With r2SCAN+D4, we obtain for SiOCl2 in P-1 a net magnetic moment of 0.00 μB per formula unit.

With r2SCAN+rVV10, we obtain for triclinic Li3CrTcO5 in P1 a total spin moment per formula unit of 0.00 μB.

Calculations on tetragonal Mn2Fe4AlIn5 in I4/mmm with r2SCAN meta-GGA (remark: another spin order may be lower) yield a total magnetic moment of 17.06 μB per formula unit.

With r2SCAN meta-GGA, we obtain for HfMn2Rh3 in P-3m1 a net moment of 9.2 μB/formula unit.

Calculations on hexagonal TaNbInC in P63/mmc with r2SCAN meta-GGA yield a magnetic moment of 0.00 μB/formula unit.

With r2SCAN meta-GGA, we obtain for Na2In3Bi3 in P3m1 a magnetic moment of 0.00 μB/formula unit.

With r2SCAN meta-GGA, we obtain for orthorhombic Cs3Cr3Hg4Sb5 in Amm2 a total magnetic moment of 0.00 μB per formula unit.

With DFT (PBE), we obtain for cubic Ac4In3 in I-43d a magnetic moment of 0.00 μB per formula unit.

Calculations on monoclinic Tb6Ni7Ga5 in Cm with DFT (PBE) (remark: 4f moments left out) yield a magnetic moment per formula unit of 0.00 μB.

Calculations on triclinic Mn3ScO6 in P1 with r2SCAN meta-GGA yield a total spin moment of 2.0 μB/formula unit.

With r2SCAN meta-GGA, we obtain for γ2-Cr5Al8 a magnetic moment per formula unit of 1.86 μB.

With r2SCAN+D4, we obtain for hexagonal Mo2Si3As3SeS3 in P-6 a magnetic moment of 0.00 μB per formula unit.

Calculations on orthorhombic NiGeF4 in Pmn21 with HSE06 hybrid DFT (remark: other calculations of this phase find no net moment) yield a magnetic moment of 2.00 μB/formula unit.

With DFT (PBE), we obtain for alpha-ruthenium tetraphosphide a magnetic moment per formula unit of 0.00 μB.

With r2SCAN+rVV10, we obtain for monoclinic CuGa2AsTe2 in Cm a total spin moment of 0.00 μB/formula unit.

With r2SCAN+U, we obtain for trigonal MnFeF6 in P-3 a net magnetic moment of 2.33 μB per formula unit.

Calculations on monoclinic K3MnGe2O7 in C2/c with r2SCAN meta-GGA (remark: another spin order may be lower) yield a total spin moment of 4.00 μB/formula unit.

Calculations on orthorhombic NiIrCu14 in Amm2 with r2SCAN meta-GGA yield a net magnetic moment of 0.00 μB per formula unit.

Calculations on tetragonal AgAlTe2 (silver aluminum ditelluride) in I-42d with r2SCAN meta-GGA yield a total magnetic moment per formula unit of 0.00 μB.

Calculations on monoclinic CuAmBr6 in C2/m with r2SCAN+U+rVV10 yield a magnetic moment of 4.0 μB per formula unit.

Calculations on hexagonal CoNi3 in P63/mmc with r2SCAN meta-GGA yield a magnetic moment of 4.19 μB/formula unit.

Calculations on hexagonal Cs2SnF6 (cesium hexafluorostannate(IV)) in P-62m with HSEsol yield a total magnetic moment of 0.00 μB per formula unit.

With rVV10, we obtain for trigonal V2MoS5Te in P3m1 (remark: another spin order may be lower) a total spin moment of 1.62 μB/formula unit.

With r2SCAN meta-GGA, we obtain for tetragonal Fe5Co3 in P4/mbm a total spin moment per formula unit of 19.18 μB.

With r2SCAN meta-GGA, we obtain for orthorhombic FeSiB in Pnnm a net moment of 0.00 μB/formula unit.

With HSE06 hybrid DFT, we obtain for rutile tin(IV) oxide a total magnetic moment of 0.00 μB per formula unit.

Calculations on tetragonal Fe6GaIn in P4/mmm with LAK (remark: another spin order may be lower) yield a total spin moment per formula unit of 15.51 μB.

With r2SCAN meta-GGA, we obtain for rhombohedral BaPoO3 in R3c a net magnetic moment of 0.00 μB per formula unit.

With r2SCAN meta-GGA, we obtain for Mg5Rh4Hg2 in R-3m a total magnetic moment of 0.00 μB/formula unit.

With vdW-DF2, we obtain for spinel cadmium dichromium tetraoxide in Fd-3m (remark: in its own antiferromagnetic order) a net moment m per formula unit of 0.00 Bohr magnetons.

Calculations on monoclinic AgAlTeSe in Cc with r2SCAN meta-GGA yield a total spin moment of 0.00 μB/formula unit.

Calculations on 1201-type TlSr2CuO5 with r2SCAN meta-GGA yield a total magnetic moment per formula unit of 0.12 μB.